{"compound": "MgCd3O4", "space_group": "Cm", "method": "SevenNet-0 (machine-learned potential)", "unit cell volume [Å³]": 252.2, "number of atoms in the cell": 16, "volume per atom [Å³]": 15.76}
{"compound": "NiYScSiO6", "space_group": "R3", "method": "GGA-PBEsol", "volume of the conventional unit cell (hexagonal axes, 30 atoms) [Å³]": 298.0, "volume per atom [Å³]": 9.932}
{"compound": "ZrNbTc2", "space_group": "Fm-3m", "method": "r2SCAN meta-GGA", "unit-cell volume (16 atoms) [Å³]": 267.7, "volume per atom [Å³]": 16.73}
{"compound": "Ta2NbN3", "space_group": "Amm2", "method": "GGA-PBEsol", "volume of the conventional unit cell (12 atoms) [Å³]": 127.7, "volume per atom [Å³]": 10.64}
{"compound": "Li3AuF4", "space_group": "I4/mmm", "method": "PET-MAD-S 1.6 (machine-learned potential)", "volume of the unit cell [Å³]": 183.4, "number of formula units Z": 2}
{"compound": "PdSbAs", "space_group": "P213", "method": "r2SCAN meta-GGA", "volume of the conventional unit cell [Å³]": 247.7, "number of formula units Z": 4}
{"compound": "Cd3ZnO4", "space_group": "Imm2", "method": "GGA-PBE", "cell volume (16 atoms) [Å³]": 240.5}
{"compound": "NaTlSe2", "space_group": "P-6m2", "method": "SCAN", "volume of the unit cell [Å³]": 115.6, "number of formula units Z": 1}
{"compound": "δ-WN", "space_group": "P-6m2", "method": "GGA-PBE", "unit cell volume (Z = 1) [Å³]": 20.71}
{"compound": "OsRuAl4", "space_group": "Pmc21", "method": "GGA-PBEsol", "unit cell volume [Å³]": 166.4, "number of atoms in the cell": 12}
{"compound": "Cs16Hg8I7Br24Cl", "space_group": "Cm", "method": "HSEsol", "unit cell volume [Å³]": 4738, "number of formula units Z": 2, "volume per atom [Å³]": 42.30}
{"compound": "ScTiN2", "space_group": "Pmmn", "method": "GGA-PBE", "volume of the conventional unit cell (Z = 2) [Å³]": 83.36}
{"compound": "Ni2In-type Mg2Sn", "method": "PBEsol+D3", "cell volume [Å³]": 135.3, "number of atoms in the cell": 6, "volume per atom [Å³]": 22.55}
{"compound": "L10 NiFe", "method": "MACE-MPA-0 (machine-learned potential)", "unit cell volume [Å³]": 22.77, "number of formula units Z": 1}
{"compound": "RbAg3S2", "space_group": "C2/m", "method": "SevenNet-0+D3(BJ) (machine-learned potential)", "unit-cell volume [Å³]": 537.0, "number of formula units Z": 4, "volume per atom [Å³]": 22.37}
{"compound": "Ba4AsSbBr2", "space_group": "P2/m", "method": "B1WC", "unit cell volume (Z = 1) [Å³]": 312.3}
{"compound": "GdAl2Ge2", "space_group": "P-3m1", "method": "r2SCAN meta-GGA", "volume of the unit cell [Å³]": 104.9, "number of atoms in the cell": 5}
{"compound": "Ca2MnNi2", "space_group": "C2/m", "method": "HSE06 hybrid DFT", "unit cell volume (Z = 2) [Å³]": 203.3, "volume per atom [Å³]": 20.33}
{"compound": "Sn2Si2SO7", "space_group": "Cm", "method": "GGA-PBE", "unit cell volume [Å³]": 322.7, "number of atoms in the cell": 24}
{"compound": "wurtzite HgTe", "method": "Stillinger-Weber (force field)", "cell volume [Å³]": 134.8, "number of formula units Z": 2}
{"compound": "Si3Ge", "space_group": "Cc", "method": "PET-OMAD-S (machine-learned potential)", "cell volume [Å³]": 297.4, "number of formula units Z": 4, "volume per atom [Å³]": 18.59}
{"compound": "Ti2Mn2Ir2GaAl", "space_group": "P-4m2", "method": "GGA-PBEsol", "volume of the conventional unit cell [Å³]": 106.1, "number of formula units Z": 1, "volume per atom [Å³]": 13.26}
{"compound": "Hf2Se5", "space_group": "P21/m", "method": "r²SCAN+rVV10", "volume of the unit cell [Å³]": 683.8, "number of atoms in the cell": 28}
{"compound": "BiNiO3", "space_group": "R3", "method": "r²SCAN+U", "unit cell volume (hexagonal axes, Z = 6) [Å³]": 347.4, "volume per atom [Å³]": 11.58}